Computed values

Crystal & Space group & Theory & Remark & Magnetic moment [μB per atom] \\
\hline
Fe₄CoAl₅ & P4/mmm & r2SCAN meta-GGA & - & 0.3 \\
Ti₂CoGa & F-43m & HSEsol & doubtful & 0.5 \\
NaLiCu2O4 & P2/m & r2SCAN+U & - & 0.0 \\
Co₂Rh₃Be₄ & I4/mmm & r2SCAN meta-GGA & - & 0.4 \\
CoFeAu₂O₄ & R-3m & r2SCAN+U & - & 0.0 \\
Zn₅NiO₆ & C2/m & OFR2 & - & 0.2 \\
Au₂P₂S₆ & C2/c & LAK & - & 0.0 \\
YOs₂Ge₂ & I4/mmm & DFT (PBEsol) & - & 0.0 \\
ZnMn2O4 & I41/amd & DFT (PBE) & in its own antiferromagnetic order & 0.0 \\
YVFe₁₀Co & Imm2 & r2SCAN meta-GGA & - & 1.9 \\
CeRhGe₃ & I4mm & r2SCAN meta-GGA & - & 0.0 \\
rock-salt YBi & Fm-3m & r2SCAN+rVV10 & - & 0.0 \\